1. AgPb2Nb3O10 (space group P3m1): r2SCAN net moment per formula unit 0.00 μB